First-principles data

Calculations on LaTaFe4Si4 (space group C2/m, No. 12) with SevenNet-0 (machine-learned potential) yield a unit cell volume of 287.3 Å³ and a number of formula units Z of 2. With PET-MAD-S 1.6 (machine-learned potential), we obtain for MgSn5Se6 (space group Cmm2, No. 35) a unit cell volume of 673.4 Å³ and a number of atoms in the cell of 24. Calculations on tetragonal cerium dicarbide with r2SCAN meta-GGA yield a unit cell volume (6 atoms) of 92.94 Å³ and a volume per atom of 15.49 Å³. Calculations on Ca3Pb6BiSb2 (space group C2/m, No. 12) with HISS yield a unit cell volume of 711.5 Å³ and a number of formula units Z of 2. Calculations on Sc2Co3Pt (space group P6_3/mmc, No. 194) with r2SCAN meta-GGA yield a unit cell volume of 176.2 Å³ and a number of atoms in the cell of 12. Calculations on YAl2Si2 (space group P-3m1) with DFT (PBE) yield a unit cell volume of 100.6 Å³ and a number of formula units Z of 1. Calculations on LiCa2NiN2 (space group P-4m2, No. 115) with r2SCAN meta-GGA yield a unit cell volume of 178.0 Å³ and a number of atoms in the cell of 12. Calculations on CaYPt2 (space group Amm2, No. 38) with r2SCAN meta-GGA yield a unit cell volume of 178.9 Å³ and a number of atoms in the cell of 8. With r2SCAN+rVV10, we obtain for wurtzite-derived cadmium germanium nitride a unit cell volume (16 atoms) of 208.2 Å³. Calculations on Sc2FeRh5B2 (space group P4/mbm, No. 127) with r2SCAN meta-GGA yield a unit cell volume (20 atoms) of 261.8 Å³ and a volume per atom of 13.09 Å³. Calculations on GaAlGeO5 (space group Pnma, No. 62) with HSE06 hybrid DFT yield a unit cell volume of 329.3 Å³, a number of atoms in the cell of 32 and a volume per atom of 10.29 Å³. With DFT (PBE), we obtain for Ni3InSn (space group Pnma) a unit cell volume of 306.0 Å³, a number of atoms in the cell of 20 and a volume per atom of 15.30 Å³. With rVV10, we obtain for CdSiS3 (space group R-3) a unit cell volume (hexagonal axes) of 590.8 Å³ and a number of atoms in the cell of 30. With MACE-MPA-0 (machine-learned potential), we obtain for RbNaS (space group P4/nmm, No. 129) a unit cell volume (Z = 2) of 171.0 Å³. Calculations on Ti2RhN (space group R-3m, No. 166) with BEEF-vdW yield a unit cell volume (hexagonal axes, Z = 3) of 150.9 Å³. With r2SCAN meta-GGA, we obtain for α-silver antimony sulfide (space group C2/c, No. 15) a unit cell volume of 773.4 Å³, a number of atoms in the cell of 32 and a volume per atom of 24.17 Å³.